r²SCAN+U predicts that Co2Sr2O5 (space group #6) has a spin polarisation at Fermi level of 75 %.